Task: estimate the r2SCAN+rVV10 result for Hf2La2O5Te2 (space group I4/mmm).
Answer: heat capacity C_v at 50 K 65 J/(mol K), heat capacity C_v at 100 K 138 J/(mol K), heat capacity C_v at 200 K 207 J/(mol K), heat capacity C_v at 298 K 235 J/(mol K), heat capacity C_v at 600 K 263 J/(mol K) and heat capacity C_v at 1000 K 270 J/(mol K)

Q: What does DFT (r2SCAN) give for Zn(NO3)2 (space group R-3)?
A: The heat capacity C_v at 50 K is 31.5 J/(mol K), the heat capacity C_v at 100 K is 75.6 J/(mol K), the heat capacity C_v at 200 K is 114.3 J/(mol K), the heat capacity C_v at 298 K is 137.7 J/(mol K), the heat capacity C_v at 600 K is 183.6 J/(mol K) and the heat capacity C_v at 1000 K is 206.1 J/(mol K).

Task: estimate the DFT (r2SCAN) result for SrCoZn2Ga (space group P4/mmm).
Answer: energy above the hull (EAH) 102 meV/atom, atomisation energy per atom 2.67 eV/atom, total DOS at the Fermi energy 0.32 per eV per atom, γ_bare 3.75 mJ/(mol K²) and ρ 5.82 g/cm³

Task: estimate the a learned potential, harmonic, at constant volume, without any electrons' part, on a structure that the potential relaxed and DFT didn't result for AsBeNaO4 (space group I-4).
Answer: harmonic heat capacity at 298 K by a learned potential 116.2 J/(mol K)